Computed values

crystal & space group & functional & remark & result \\
\hline
MgIn$_{2}$GeN$_{4}$ & I$\bar{4}$2m, No. 121 & r2SCAN & - & cell volume (Z = 2) 217.6 Å³; volume per atom 13.60 Å³ \\
Cd5MgS2Se4 & P3m1 & PBEsol & - & volume of the conventional unit cell 320.7 Å³; number of atoms in the cell 12; volume per atom 26.73 Å³ \\
NbS2 & R-3m & LDA & - & conventional cell volume (hexagonal axes, 9 atoms) 165.4 Å³ \\
B1 hafnium carbide & - & r2SCAN & - & volume of the unit cell 99.93 Å³; number of atoms in the cell 8 \\
KMg$_{2}$BiTe & Pnnm, No. 58 & HSE06+D3 & - & unit cell volume (Z = 4) 627.0 Å³; volume per atom 31.35 Å³ \\
Ca$_{3}$Au$_{4}$Ge$_{2}$ & C2/m, No. 12 & r2SCAN & - & unit cell volume 392.2 Å³; number of atoms in the cell 18 \\
ScAg2InO4 & P-3m1 & r2SCAN & - & volume of the unit cell 114.1 Å³; number of formula units Z 1 \\
silicon disulfide (SiS$_{2}$) & P3$_{2}$21, No. 154 & PBEsol & - & volume of the unit cell 189.6 Å³; number of atoms in the cell 9; volume per atom 21.06 Å³ \\
MoCu & P4/nmm, No. 129 & LDA & - & cell volume V 53.14 Å³; number of formula units Z 2 \\
SnGeO$_{3}$ & R32, No. 155 & MACE-MPA-0+D3(BJ) (machine-learned potential) & - & unit cell volume (hexagonal axes) 377.1 Å³; number of formula units Z 6 \\
Pb$_{2}$SnTi$_{3}$O$_{9}$ & Cmmm, No. 65 & r2SCAN & - & volume of the unit cell 365.1 Å³; number of formula units Z 2 \\
ZrScCo$_{4}$Al$_{2}$ & P4/mmm, No. 123 & HSE12s & doubtful & conventional cell volume (16 atoms) 248.9 Å³; volume per atom 15.56 Å³ \\